Calculated properties

With r²SCAN, we obtain for Hf2ZrN4 (space group Cmcm) (at 300 K) a median speed of heat-carrying phonons along the lowest-κ direction of 1.9 km/s and a median lifetime of heat-carrying phonons along the direction of lowest thermal conductivity of 11 ps.
Calculations on brannerite-type CdO₆V₂ (space group C2/m, #12) (T/K = 300) with r²SCAN yield a median speed of heat-carrying phonons along the lowest-κ direction of 1.9 km/s and a median lifetime of heat-carrying phonons along the direction of lowest thermal conductivity of 3.3 ps.
With r²SCAN, we obtain for BaRu6O12 (space group P4/n) (at 300 K) a median speed of heat-carrying phonons along the lowest-κ direction of 1.9 km/s and a median lifetime of heat-carrying phonons along the direction of lowest thermal conductivity of 22 ps.
Calculations on Cl₂CuO₂Sr₂ (space group I4/mmm, #139) (T/K = 300) with r²SCAN yield a median vg (heat carriers, highest-κ direction) of 2.5 km/s and a median lifetime of heat-carrying phonons along the direction of highest thermal conductivity of 5.2 ps.
Calculations on CrF₄Mg (space group C2/c, #15) (T/K = 300) with r2SCAN+U yield a median vg (heat carriers, highest-κ direction) of 2.2 km/s and a median lifetime of heat-carrying phonons along the direction of highest thermal conductivity of 3.8 ps.
With r2SCAN+rVV10, we obtain for InSe (space group C2/m) (at 600 K) a median speed of heat-carrying phonons along the lowest-κ direction of 0.88 km/s and a median lifetime of heat-carrying phonons along the direction of lowest thermal conductivity of 8.5 ps.
Calculations on MoSeTe (space group R3m, #160) (T/K = 600) with r2SCAN+rVV10 yield a median vg (heat carriers, highest-κ direction) of 2.1 km/s and a median lifetime of heat-carrying phonons along the direction of highest thermal conductivity of 14 ps.
Calculations on GeS (space group P3m1, #156) (T/K = 600) with r2SCAN+rVV10 yield a median vg (heat carriers, highest-κ direction) of 2.2 km/s and a median lifetime of heat-carrying phonons along the direction of highest thermal conductivity of 4.5 ps.
Calculations on AlFGeSr (space group P4/nmm, #129) (T/K = 300) with r²SCAN yield a median vg (heat carriers, highest-κ direction) of 1.8 km/s and a median lifetime of heat-carrying phonons along the direction of highest thermal conductivity of 6.2 ps.
Calculations on B₂K₂S₇ (space group C2/c, #15) (T/K = 600) with r²SCAN yield a median vg (heat carriers, highest-κ direction) of 2.0 km/s and a median lifetime of heat-carrying phonons along the direction of highest thermal conductivity of 1.8 ps.
With r2SCAN+rVV10, we obtain for BaGeS2 (space group P21/c) (at 300 K) a median vg (heat carriers, highest-κ direction) of 1.3 km/s and a median lifetime of heat-carrying phonons along the direction of highest thermal conductivity of 3.8 ps.
Calculations on CrSnO2 (space group P63/mmc) (at 300 K) with r2SCAN+U yield a median speed of heat-carrying phonons along the lowest-κ direction of 4.2 km/s and a median lifetime of heat-carrying phonons along the direction of lowest thermal conductivity of 58 ps.